ordered Zn$_{0.375}$Cd$_{0.625}$S in No. 8 by Stillinger-Weber (force field) => isotropic shear modulus μ (Hill approximation) 34.91 GPa, VRH-averaged elastic modulus E 89.35 GPa, maximum zone-centre phonon frequency ω$_{max}$ of the modelled cell 442.5 1/cm, ZnS–CdS mixing energy (P63mc endmembers as reference) 17.95 meV per atom, Poisson's ratio ν$_{H}$ in the Hill approximation 0.280, isotropic aggregate V$_{P}$ 4.973 km s⁻¹